{"compound": "Cs₂MoBrCl₅", "space_group": "I4mm", "method": "HSE06 hybrid DFT", "theoretical minimum direct energy gap [eV]": 1.49}
{"compound": "Li₂CdHfF₈", "space_group": "I4̄", "method": "r2SCAN meta-GGA", "theoretical minimum direct energy gap [eV]": 6.88, "theoretical energy gap including spin-orbit interaction [eV]": 6.70}
{"compound": "Na₃U₂TaN₆", "space_group": "C2/m", "method": "HSE06 hybrid DFT", "theoretical minimum direct energy gap [eV]": 2.33}
{"compound": "Cs₃LaF₇", "space_group": "Cm", "method": "HSE06 hybrid DFT", "theoretical minimum direct energy gap [eV]": 1.76}
{"compound": "Ac2FeSnO6", "space_group": "P21/c", "method": "HSE06 hybrid DFT", "theoretical minimum direct energy gap [eV]": 2.77, "theoretical energy gap including spin-orbit interaction [eV]": 2.62}
{"compound": "Y₂GeO₅", "space_group": "C2/c", "experiment": "Y2GeO5 (phase not stated): density = 4.83 g/cm³", "method": "HSE06 hybrid DFT", "theoretical minimum direct energy gap [eV]": 5.80, "ρ_calc [g/cm³]": 4.60, "formation energy ΔE_cp relative to the most competing phases [meV atom⁻¹]": -12}
{"compound": "LiBaBO3", "space_group": "P21/c", "method": "HSE06 hybrid DFT", "theoretical minimum direct energy gap [eV]": 6.15, "theoretical energy gap including spin-orbit interaction [eV]": 6.16}
{"compound": "Cm₃SiS₆Cl", "space_group": "P2₁", "method": "r2SCAN meta-GGA", "theoretical minimum direct energy gap [eV]": 2.27}
{"compound": "RbSiH5", "space_group": "Ima2", "method": "HSE06 hybrid DFT", "theoretical minimum direct energy gap [eV]": 3.70, "theoretical energy gap including spin-orbit interaction [eV]": 3.32}
{"compound": "CdZnMnTe₃", "space_group": "Imm2", "method": "HSE06 hybrid DFT", "theoretical minimum direct energy gap [eV]": 2.29, "theoretical energy gap including spin-orbit interaction [eV]": 2.09}
{"compound": "Ba3PaF10", "space_group": "Cmcm", "method": "HSE06 hybrid DFT", "theoretical minimum direct energy gap [eV]": 3.25}
{"compound": "K2NaGaAs2", "space_group": "Ibam", "method": "r2SCAN+rVV10", "theoretical minimum direct energy gap [eV]": 1.44}